First-principles data

Ag2BaGaIn [No. 44]
functional: DFT (r2SCAN)
closest Ag–Ga contact distance: 2.65 Å
closest In–Ga contact distance: 2.76 Å
closest Ba–Ag contact distance: 3.54 Å

ZnIn2S4 [R3m]
functional: r2SCAN+rVV10
monolayer strain on release from the crystal: 0.0 %
repeat distance per layer in the bulk: 12.22 Å
minimum interatomic separation between neighbouring layers: 3.37 Å

Cu6InMg [No. 38]
functional: DFT (r2SCAN)
enthalpy of formation: -0.02 eV atom⁻¹

NiSiTa [No. 62]
functional: DFT (r2SCAN)
remark: metallic, and in good metals electrons carry most of the heat
bulk-to-shear modulus ratio: 2.19
speed of sound (longitudinal): 5.85 km/s
shear-wave speed c_s: 3.11 km/s
average sound velocity: 3.48 km/s
θ_Debye: 438 K
amorphous limit of the lattice thermal conductivity: 1.2 W m-1 K-1